Calculated properties

Ga4AlN2Sb3 (R3m); LDA; unit-cell volume (hexagonal axes, Z = 3): 619.6 Å³
PbS (lead sulphide) (P6_3/mmc); r²SCAN+rVV10; volume of the unit cell (4 atoms): 127.5 Å³
TiGaCl6 (R-3); LDA; cell volume (hexagonal axes, 24 atoms): 483.2 Å³
TbMoN3 (I4_1); r2SCAN; conventional cell volume (Z = 32): 2162 Å³; volume per atom: 13.51 Å³
Fe7NiN2 (I4/mmm); r2SCAN (remark: doubtful: two programs disagree under PBEsol); unit cell volume (20 atoms): 215.9 Å³
Si3As4 (P-43m); PBE+D3(BJ); cell volume: 147.7 Å³; number of atoms in the cell: 7
CaPdPt (Imma); r2SCAN; volume of the conventional unit cell: 224.3 Å³; number of formula units Z: 4; volume per atom: 18.69 Å³
Fr2ZnS2 (Ibam); r²SCAN+rVV10; volume of the unit cell: 657.2 Å³; number of formula units Z: 4; volume per atom: 32.86 Å³